Computed values

According to the bands' velocities (r2SCAN, with PBEsol's spin-orbit correction), AgSbTe [#12] has a plasma energy in r2SCAN of 1.81 eV. According to the bands' velocities (r2SCAN, with PBEsol's spin-orbit correction), ThPd5Ag2 [#139] has a plasma energy in r2SCAN of 2.81 eV. At the DFT (r2SCAN) level, ZrReSi [#189] shows a plasma energy in r2SCAN of 2.27 eV, a resistivity at 300 K of a square wire 8 nm wide in r2SCAN of 37.9 μΩ cm, a phonon-limited resistivity at 77 K by Ziman's formula in r2SCAN of 5.03 μΩ cm, a Drude lifetime of the electrons at 300 K of 20.14 fs, a rise of the phonon-limited resistivity with temperature at 300 K in r2SCAN of 0.394 % per K and a ratio of the highest to the lowest resistivity by direction in r2SCAN of 2.88. According to DFT (r2SCAN), Tb2Rh4In3 [#64] has a plasma energy in r2SCAN of 2.54 eV, a resistivity at 300 K of a square wire 8 nm wide in r2SCAN of 83.9 μΩ cm, a phonon-limited resistivity at 77 K by Ziman's formula in r2SCAN of 14.16 μΩ cm, a Drude lifetime of the electrons at 300 K in r2SCAN of 10.8 fs, a rise of the phonon-limited resistivity with temperature at 300 K in r2SCAN of 0.346 % per K and a ratio of the highest to the lowest resistivity by direction of 1.54. According to DFT (r2SCAN), Ti4ZnN2 [#63] has a plasma energy in r2SCAN of 3.05 eV, a resistivity at 300 K of a square wire 8 nm wide in r2SCAN of 28.1 μΩ cm, a phonon-limited resistivity at 77 K by Ziman's formula in r2SCAN of 2.44 μΩ cm, a Drude lifetime of the electrons at 300 K in r2SCAN of 17.6 fs, a rise of the phonon-limited resistivity with temperature at 300 K in r2SCAN of 0.425 % per K and a ratio of the highest to the lowest resistivity by direction in r2SCAN of 3.35. According to DFT (r2SCAN), SrPtSb2 [#63] has a plasma energy in r2SCAN of 4.25 eV, a resistivity at 300 K of a square wire 8 nm wide in r2SCAN of 33.1 μΩ cm, a phonon-limited resistivity at 77 K by Ziman's formula in r2SCAN of 8.74 μΩ cm, a Drude lifetime of the electrons at 300 K in r2SCAN of 7.0 fs, a rise of the phonon-limited resistivity with temperature at 300 K in r2SCAN of 0.340 % per K and a ratio of the highest to the lowest resistivity by direction of 5.05.